Computed values

Q: What does PET-OMat-S (machine-learned potential) give for La₄ZnNi₃O₁₀ (No. 2)?
A: The lowest q = 0 optical phonon frequency ν_opt (minus sign if imaginary) is 64.45 1/cm.

Q: What does r2SCAN give for Y₂Cu₂O₅ (100) (No. 12) (5.7 Å thick)?
A: The DOS near E_F (about ±0.2 eV) is 0.295 states/eV per atom.

Task: estimate the r2SCAN result for La₂Pd₄GaSi₃ (No. 115).
Answer: bulk modulus K 125 GPa

Q: What does r2SCAN give for PdPt2Al2 (P4/mbm)?
A: The density of states at the Fermi level is 0.33 per eV per atom.